Calculated properties

Within r2SCAN, La3Ga8Al3 (Immm) is found to have a stiffness matrix element C11 of 128 GPa, a stiffness matrix element C12 of 50.9 GPa, a stiffness matrix element C13 of 55.6 GPa, a stiffness matrix element C22 of 116 GPa, a stiffness matrix element C23 of 46.9 GPa and a stiffness matrix element C33 of 113 GPa.
Y6CoBr10 (#2) was studied in r²SCAN+rVV10, where its stiffness matrix element C44 equals 14.7 GPa, its stiffness matrix element C55 equals 13.3 GPa, its stiffness matrix element C66 equals 13.6 GPa, its stiffness matrix element C14 equals 1.0 GPa, its stiffness matrix element C15 equals 0.6 GPa and its stiffness matrix element C16 equals -1.4 GPa.
Sr2Ir2Zn3Ga (#8) was studied in r2SCAN, where its stiffness matrix element C46 equals 1.1 GPa.
V5Ru6Ir (#71) was studied in r2SCAN, where its stiffness matrix element C44 equals 108 GPa, its stiffness matrix element C55 equals 151 GPa and its stiffness matrix element C66 equals 122 GPa.
Ba2Ir2Ga2B (C2/m) was studied in r2SCAN, where its stiffness matrix element C46 equals 0.2 GPa.
Within r²SCAN+U, CoGaO3 (R-3) is found to have a stiffness matrix element C15 of -24.1 GPa.
Pt6CuSn (#225) was studied in r2SCAN, where its stiffness matrix element C11 equals 298 GPa, its stiffness matrix element C12 equals 198 GPa and its stiffness matrix element C44 equals 81.8 GPa.
Sc2FeSi2 (#12) was studied in r2SCAN, where its stiffness matrix element C11 equals 203 GPa, its stiffness matrix element C12 equals 68.4 GPa, its stiffness matrix element C13 equals 47.7 GPa, its stiffness matrix element C22 equals 215 GPa, its stiffness matrix element C23 equals 61.9 GPa and its stiffness matrix element C33 equals 220 GPa.
Within r2SCAN, IrPdZn6 (#25) is found to have a stiffness matrix element C11 of 253 GPa, a stiffness matrix element C12 of 89.7 GPa, a stiffness matrix element C13 of 104 GPa, a stiffness matrix element C22 of 249 GPa, a stiffness matrix element C23 of 98.3 GPa and a stiffness matrix element C33 of 193 GPa.
Within r²SCAN+rVV10, Ba2Sn3Sb6 (#62) is found to have a stiffness matrix element C44 of 29.1 GPa, a stiffness matrix element C55 of 17.0 GPa and a stiffness matrix element C66 of 24.6 GPa.
Within r²SCAN+rVV10, Sn2P2S6 (R-3) (remark: elastically unstable) is found to have a stiffness matrix element C15 of 2.0 GPa.
Within r2SCAN, ponomarevite (K4Cu4OCl10) is found to have a stiffness matrix element C11 of 29.2 GPa, a stiffness matrix element C12 of 13.5 GPa, a stiffness matrix element C13 of 12.2 GPa, a stiffness matrix element C22 of 28.2 GPa, a stiffness matrix element C23 of 10.6 GPa and a stiffness matrix element C33 of 24.9 GPa.
Sc2ZrGa6 (#191) was studied in r2SCAN, where its stiffness matrix element C11 equals 192 GPa, its stiffness matrix element C12 equals 58.0 GPa, its stiffness matrix element C13 equals 78.7 GPa, its stiffness matrix element C33 equals 102 GPa and its stiffness matrix element C44 equals 81.9 GPa.
Within r²SCAN+U, NaMoP2O7 (P21/c) is found to have a stiffness matrix element C44 of 87.5 GPa, a stiffness matrix element C55 of 32.5 GPa, a stiffness matrix element C66 of 45.3 GPa, a stiffness matrix element C15 of -1.8 GPa, a stiffness matrix element C25 of -8.9 GPa and a stiffness matrix element C35 of -3.2 GPa.
Within r²SCAN+rVV10, Sc4Bi2AsTe (#10) is found to have a stiffness matrix element C11 of 128 GPa, a stiffness matrix element C12 of 38.6 GPa, a stiffness matrix element C13 of 52.5 GPa, a stiffness matrix element C22 of 128 GPa, a stiffness matrix element C23 of 52.5 GPa and a stiffness matrix element C33 of 117 GPa.
Within r²SCAN+rVV10, phosphorus pentafluoride (PF5) (#87) is found to have a stiffness matrix element C11 of 20.1 GPa, a stiffness matrix element C12 of 12.4 GPa, a stiffness matrix element C13 of 11.2 GPa, a stiffness matrix element C33 of 221 GPa, a stiffness matrix element C44 of 20.7 GPa and a stiffness matrix element C66 of 16.2 GPa.